First-principles data

| Crystal | Symmetry | Functional | Result |
|---|---|---|---|
| ErGaO3 | P63cm, no. 185 | DFT (r2SCAN) | hole self-trapping energy 0.97 eV; depth of the self-trapped hole's level 2.38 eV |
| HfGeO4 (hafnium germanate) | I41/amd, no. 141 | DFT (r2SCAN) | hole self-trapping energy 0.54 eV; depth of the self-trapped hole's level 1.68 eV |
| ZnSb2O4 (zinc antimonite) | P42/mbc, no. 135 | DFT (r2SCAN) | hole self-trapping energy 0.32 eV |
| RbSr2Mo2O8(OH)·H2O | Cm, no. 8 | DFT (r2SCAN) | hole self-trapping energy 1.32 eV; depth of the self-trapped hole's level 2.74 eV; depth of the level of a hole self-trapped on O 2.74 eV |